Compound & Symmetry & Case & Functional & Remark & Result & experimental value \\
\hline
NbWSSe3 & P3m1 & - & rVV10 & - & min. optical phonon freq. at Γ (imag. as negative) 20.49 1/cm & - \\
Li-aegirine (LiFeSi$_2$O$_6$) & C2/c & - & r2SCAN+U & - & electron effective mass m* 26.00 m_e & - \\
Cs2 Ge1 O13 P4 & P$\bar{1}$ & - & DFT (r2SCAN) & - & distance to the convex hull 0.0 meV/atom; E$_{coh}$ 5.12 eV/atom; mass per unit volume 3.61 g/cm3 & density 3.66 g/cm³ (triclinic, single crystal, 298 K, calculated from X-ray cell, single-crystal X-ray diffraction) \\
Bi7Nb3O18 & P1 & - & r2SCAN + spin-orbit coupling & - & r2SCAN band gap with spin-orbit coupling 2.50 eV & - \\
SmBi & Fm-3m & - & hybrid DFT (HSE06) & - & n$_i$(300 K) 4e+20 cm⁻³; n$_i$(600 K) 4.1e+20 cm⁻³; n$_i$(900 K) 4.3e+20 cm⁻³ & - \\
thallium metaphosphate (TlPO$_3$) & P2$_1$/c & - & hybrid DFT (HSE06) & - & theoretical smallest valence-to-conduction band separation at the same k-point 5.27 eV; theoretical electronic band gap E$_g$ with SOC included 4.87 eV; theoretical minimum direct band gap with spin-orbit coupling 5.09 eV & - \\
huanzalaite (magnesium tungstate) & - & - & r2SCANh & - & elastic stiffness constant C$_{33}$ 306 GPa; elastic stiffness constant C$_{44}$ 78.9 GPa; elastic stiffness constant C$_{66}$ 44.6 GPa & - \\
Na2PdO2 & Immm & interstitial Na & r2SCAN with HSE06 band edges & further charges may be stable & donor level (+/0) above E$_v$ 2.14 eV; donor level (+/0) below E$_c$ 0.97 eV & - \\